Simulation summary

- Pb2S4SeZn3 in R3m, No. 160: PET-OMAD-S (machine-learned potential) cell volume V (hexagonal axes, Z = 3) 745.2 Å³
- C24H18N10O10 in P-1, No. 2: r2SCAN+rVV10 volume of the unit cell (Z = 1) 602.0 Å³
- Rh3Sc2Si in R-3m, No. 166: r²SCAN cell volume V (hexagonal axes, 18 atoms) 282.6 Å³
- Nb3Cu in Pm-3n: PBEsol volume of the unit cell 129.5 Å³, number of atoms in the cell 8, volume per atom 16.19 Å³
- Co5Hf in F-43m, No. 216: optB86b-vdW conventional cell volume 291.7 Å³, number of atoms in the cell 24
- CaCu2S3SeSi in Cm, No. 8: PBEsol unit cell volume 318.0 Å³, number of formula units Z 2, volume per atom 19.88 Å³
- Cd2TeI2 in R-3m: r2SCAN+D4 unit cell volume (hexagonal axes, 15 atoms) 494.4 Å³
- HgNa2O2 in I4/mmm, No. 139: rev-vdW-DF2 volume of the unit cell 155.7 Å³, number of atoms in the cell 10
- TaTe6Zr2 in C2/m, No. 12: rev-vdW-DF2 unit cell volume (Z = 2) 515.2 Å³
- TaVGe in P4/nmm: r²SCAN unit-cell volume (6 atoms) 90.94 Å³, volume per atom 15.16 Å³
- Cs2NaGdCl6 in Fm-3m: PBE unit cell volume 1315 Å³, number of atoms in the cell 40
- BaCu2O3 in Cmmm, No. 65: MACE-MPA-0 (machine-learned potential) conventional cell volume (Z = 2) 186.5 Å³